Simulation summary

orthorhombic TiTaGe2 [No. 47] by PBEsol (remark: without LO-TO splitting) -> highest Γ-point phonon frequency 226 cm-1
trigonal Sn2Ge9Si [No. 156] by PET-MAD-S 1.6 (machine-learned potential) (remark: without LO-TO splitting) -> highest Γ-point phonon frequency 378 cm-1
tetragonal FeNi6Sb [No. 123] by PET-OMat-S (machine-learned potential) (remark: without LO-TO splitting) -> highest Γ-point phonon frequency 273 cm-1
Sc4In2O9 [P-3c1] by r²SCAN (remark: without LO-TO splitting) -> highest Γ-point phonon frequency 676 cm-1
rhombohedral Sc2PbSnO6 [No. 146] by r²SCAN (remark: without LO-TO splitting) -> highest Γ-point phonon frequency 666 cm-1
orthorhombic GeS2 (germanium disulfide) [No. 43], +3% shear strain between [001] and [010] by r²SCAN (remark: without LO-TO splitting) -> highest Γ-point phonon frequency 434 cm-1
Zr2PdAl3 [P63/mmc] by PET-OMat-S (machine-learned potential) (remark: without LO-TO splitting) -> highest Γ-point phonon frequency 431 cm-1
orthorhombic InAl3PAs3 [No. 25], -2% uniaxial strain along [010] by r²SCAN (remark: without LO-TO splitting) -> highest Γ-point phonon frequency 428 cm-1
orthorhombic ZrGe (zirconium monogermanide) [No. 62] by r²SCAN (remark: without LO-TO splitting) -> highest Γ-point phonon frequency 256 cm-1
trigonal CsAu3Se2 [No. 164] by r2SCAN+rVV10 (remark: without LO-TO splitting) -> highest Γ-point phonon frequency 243 cm-1
monoclinic K2Na2ThS4 [No. 12] by r²SCAN (remark: without LO-TO splitting) -> highest Γ-point phonon frequency 295 cm-1
A15 V3Pt [No. 223], +0.75% uniaxial strain along [110] by CHGNet 0.3.0 (machine-learned potential) (remark: without LO-TO splitting) -> highest Γ-point phonon frequency 171 cm-1
tetragonal Ca2RuZnO6 [No. 87], on the lattice of Sr2RuZnO6 by MACE-MPA-0 (machine-learned potential) (remark: without LO-TO splitting) -> highest Γ-point phonon frequency 648 cm-1
Ta4NiCo [I422] by SevenNet-l3i5 (machine-learned potential) (remark: without LO-TO splitting) -> highest Γ-point phonon frequency 278 cm-1
ZnFeF4 [Cmmm] by r2SCAN+U (remark: without LO-TO splitting) -> highest Γ-point phonon frequency 514 cm-1
trigonal NaCaLaF6 [No. 143], -2% biaxial strain in the (0001) plane by PBEsol (remark: without LO-TO splitting) -> highest Γ-point phonon frequency 413 cm-1
Sn3Pb2Si3 [Amm2], at 2 GPa by r²SCAN (remark: without LO-TO splitting) -> highest Γ-point phonon frequency 407 cm-1
trigonal Pt2PdCo3 [No. 156] by EAM (force field) (remark: without LO-TO splitting) -> highest Γ-point phonon frequency 279 cm-1
Hf2Nb2CN2 [Imm2] by r²SCAN (remark: without LO-TO splitting) -> highest Γ-point phonon frequency 619 cm-1
tetragonal Sc2CuAuC [No. 123], at 4 GPa by r²SCAN (remark: without LO-TO splitting) -> highest Γ-point phonon frequency 736 cm-1
monoclinic ScV2O6 [No. 8] by r2SCAN+U (remark: without LO-TO splitting) -> highest Γ-point phonon frequency 976 cm-1
trigonal Ti3STe5 [No. 156] by r2SCAN+rVV10 (remark: without LO-TO splitting) -> highest Γ-point phonon frequency 320 cm-1
orthorhombic Cd2Al2O5 [No. 46], on the lattice of Ca2Al2O5 by r2SCAN+D3(BJ) (remark: without LO-TO splitting) -> highest Γ-point phonon frequency 795 cm-1
cubic ZrPdAuPb [No. 216] by PBEsol (remark: without LO-TO splitting) -> highest Γ-point phonon frequency 123 cm-1